Computed values

We ran DFT-PBEsol on Zr4NiGa (P4/mcc) and found that its electronic density of states near the Fermi level (within about 0.4 eV) is 1.230 states/eV per atom.

When tetragonal NiBa2N2 (I4/mmm, no. 139) is calculated with DFT (r2SCAN), the mean Ba on-site force constant is 76 N/m, the mean Ni on-site force constant is 267 N/m and the mean N on-site force constant is 155 N/m.

We ran DFT (r2SCAN) on orthorhombic Y4SbS2 (Cmcm, no. 63) and found that its reflectance at 450 nm is 32 %, its reflectance at 550 nm is 40 %, its reflectance at 633 nm is 46 % and its reflectance at 650 nm is 47 %.

We ran r²SCAN+U on triclinic CuK4Si2O7 (P-1, no. 2) and found that its Neel temperature is 1.3 K, its mean-field ordering temperature is 3.5 K, its Curie–Weiss θ is -3.5 K, its magnon bandwidth is 1.8 meV, its largest spin-wave velocity is 2.0 km/s and its slowest magnon speed is 0.11 km/s.

We ran DFT-PBEsol on tetragonal PtRb2H4 (I4/mmm, no. 139) and found that its volume per atom is 20.2 Å^3/atom.

When rhombohedral PaMnBr6 (R-3, no. 148) is calculated with hybrid DFT (HSE06), the max abs(m) in Mn atomic spheres is 4.56 μ_B and the max abs(m) in Pa atomic spheres is 0.99 μ_B.

When GaAl2PSb2 (P3m1) is calculated with DFT-PBEsol, the volume per atom is 26.2 Å^3/atom.

We ran r²SCAN+rVV10 on rhombohedral AcIn2CsBr6 (R3, no. 146) and found that its mean Bader atomic volume of cesium is 40.5 Å³, its mean Bader atomic volume of indium is 34.1 Å³, its mean Bader atomic volume of actinium is 26.8 Å³ and its mean Bader atomic volume of bromine is 42.6 Å³.

When rhombohedral NbTaLi2Se6 (R3, no. 146) is calculated with hybrid DFT (HSE06), the calculated energy gap is 1.28 eV.

We ran rVV10 on monoclinic InSiTe2S (C2, no. 5) (2 GPa) and found that its lowest zone-centre optic mode frequency (negative when imaginary) is 27.52 cm-1.

We ran M06-HF on NaHSe (P4mm) (remark: doubtful: differences from other cells or methods may come from unequal k-meshes, smearings or other settings) and found that its calculated energy gap is 6.82 eV.

When CuPt-ordered AlGaAs2 is calculated with DFT (r2SCAN), the ωLO,max is 385 cm-1.